First-principles data

| compound | symmetry | case | method | remark | result |
|---|---|---|---|---|---|
| Ca1 Ni5 Sn3 | Cmcm | - | r2SCAN | - | average Bader charge of Ca 1.41 e; average Bader charge of Ni -0.34 e; average Bader charge of Sn 0.09 e |
| Al3 La2 Mg1 Pd4(1 1 2) | P-4m2 | top layer Al, then Pd | r2SCAN | - | surface relaxation Δz of the outer Al atoms (relative to the slab center, outward positive) -0.17 Å |
| Bi1 Ca1 Y1 | I4/mmm | - | r2SCAN+rVV10 | - | interband ε2 averaged over 800–2500 nm 6.4 |
| PrPt3B | P4mm | - | r2SCAN | - | pressure coefficient dω/dp of the highest optical phonon 5.1 cm-1/GPa; mode Grüneisen parameter γ(ω_max) 1.67; minimum of −∂ln ωi/∂ln V over modes with ωi ≥ 50 cm-1 1.6; K 182 GPa |
| amorphous Zr86Hf14 oxide | - | - | r2SCAN+rVV10 | a learned potential made the glass | mean Born effective charge of hafnium 5.11 e; mean Born effective charge of oxygen -2.58 e; mean Born effective charge of zirconium 5.18 e |
| C4 Ca1 W4 | I4/m | - | PBEsol | - | V/N 12.4 Å^3/atom |
| hexagonal niobium nitride (10-12)/tetragonal AgIn5Se8(001) junction, fit 2 | - | - | r2SCAN+rVV10 | this method failed a lab check: work of separation | work of separation 2.80 J m-2 |
| Sb1 Sc1 Se3 | P2_1/m | uniaxial strain ε = -1% along [100] | r2SCAN+D3(BJ) | - | lowest ω_opt(Γ) (< 0 if imaginary) 52.05 cm-1 |
| Cs1 Mn1 Sc1 Se3 | Cmcm | - | r2SCAN | - | mean atomic spin moment of manganese including its induced spin density 4.86 Bohr magnetons |
| B5 Bi3 O12 | Pnma | - | r2SCAN+rVV10 shifted to the HSE06 gap | - | long-wavelength index of refraction 1.95; high-frequency dielectric constant 3.81; n at 589 nm 1.99; Δn (long-wavelength limit) 0.070; Δn(589 nm) 0.076; Abbe number (νd) 34 |
| CuBS1.25Se0.75 | I-42d | chemically disordered alloy | HSE06 | - | energy gap Eg from the VBM to the CB valley at k ≈ (0.23, 0, 1) 2.81 eV; energy gap Eg from the VBM to the CB valley at k ≈ (0.63, 0, 0) 2.94 eV |
| Ba2 Ga3 Si1 | P6/mmm | biaxial ε∥ = -3%, (11-20) plane | PBEsol | - | V/N 25.5 Å^3/atom |